First-principles data

- Lu(OH)2Cl [Pnma]: r²SCAN+rVV10 shear modulus 38.4 GPa, Young's modulus 96.4 GPa, Poisson ratio 0.25, density 6.03 g/cm³, hydrostatic bulk modulus 62.1 GPa, universal anisotropy index 0.62
- CsCoScTe3 [Cmcm]: r²SCAN+rVV10 volume 32.7 Å³ per atom
- In2Ga2AlAs3P2 [Cm]: PBEsol Vickers hardness (empirical estimate) 5.631 GPa, longitudinal speed of sound in a polycrystal 4.973 km/s, transverse speed of sound in a polycrystal 2.790 km/s, elastic Debye temperature 322.0 K
- ZrRuI6 [P31m]: r²SCAN+rVV10 vibrational free energy (50 K) 18 meV/atom, vibrational free energy (100 K) 10 meV/atom, vibrational free energy (200 K) -21 meV/atom, vibrational free energy (298 K) -63 meV/atom, vibrational free energy (600 K) -237 meV/atom, vibrational free energy (1000 K) -528 meV/atom
- WSe2 on HfSe2: r²SCAN+rVV10 with HSE06 band edges electron barrier from the lower sheet into the upper 1.22 eV
- Ca2Mg4NiSe7 [R-3m]: HSE06 calculated least direct gap 2.34 eV
- SrAl2Se4 [Cccm], substitutional Li impurity at the Sr site, under the most favorable growth conditions for the defect: r²SCAN+rVV10 with HSE06 band edges (remark: further charges may be stable) formation energy with Fermi level in mid gap 0.01 eV
- GaCrTaO6 [P4_2nm]: r²SCAN+U magnetisation 0.25 T
- Fe2RhIr [P4/mmm]: r2SCAN interband ε2 (3 eV) 27, interband ε2 (5 eV) 6.4
- LaY7O12 [I2_12_12_1]: r2SCAN rms displacement at 298 K (La, a) 0.066 Å, rms displacement at 298 K (La, b) 0.067 Å, rms displacement at 298 K (La, c) 0.065 Å, rms displacement at 298 K (Y, a) 0.064 Å, rms displacement at 298 K (Y, b) 0.064 Å, rms displacement at 298 K (Y, c) 0.064 Å
- Zn2FeAl3O8 [R-3m]: HSE06 sizes of the largest moments within atomic spheres (Fe) 4.04 μB
- Re3Si [R-3c]: PBEsol density 16.69 g/cm³, energy above competing phases 307 meV/atom, states at Fermi level 0.63 per eV per atom
- LuNiF6 [C2/m]: HSE06 sizes of the largest moments within atomic spheres (Ni) 0.84 μB
- SrLaAu4 [Immm]: r2SCAN absorption of a small sphere in water (400 to 700 nm) 29 μm²/μm³, absorption of a small sphere in water (700 to 1350 nm) 8.5 μm²/μm³
- Cs4Bi2MnCl12 [R-3m]: HSE06 calculated band gap with spin-orbit coupling 3.15 eV
- Rb2YUS4 [P2/m]: r²SCAN+rVV10 mean Bader charge (Rb) 0.79 e, mean Bader charge (Y) 2.02 e, mean Bader charge (U) 1.94 e, mean Bader charge (S) -1.39 e
- GdNiGa3 [I4mm]: r2SCAN largest atomic moment 7.11 μB, magnetisation 0.00 T, size of the spin polarisation at Fermi level 0.00 %, lead of parallel spins over the best other order -6 meV per magnetic atom
- Ti6VRu5 [Immm]: r2SCAN largest spin moment within a sphere 1.94 μB
- Y2PdZn [P4/mmm]: r2SCAN width of hyperbolic range 0.00 eV, mean interband ε2 from 800 to 2500 nm 33
- Zr2Zn3Ga3 [Pmmm]: r2SCAN volume 16.4 Å³ per atom
- Zn2Hg4TeSe5 [Cm]: SevenNet-0 (machine-learned potential) bulk modulus 43 GPa
- CaLaAg4 [Imm2]: r2SCAN colour CIELAB (L*) 82, colour CIELAB (a*) -1, colour CIELAB (b*) 10, colour CIELAB (C*) 10
- Tl2PdSe2 [Pbam]: r²SCAN+rVV10 states at Fermi level with spin-orbit coupling 0.12 per eV per atom
- FeS2O6 (iron(II) dithionate) [P-1]: r²SCAN+U vibrational free energy (50 K) 88 meV/atom, vibrational free energy (100 K) 86 meV/atom, vibrational free energy (200 K) 76 meV/atom, vibrational free energy (298 K) 60 meV/atom, vibrational free energy (600 K) -22 meV/atom, vibrational free energy (1000 K) -182 meV/atom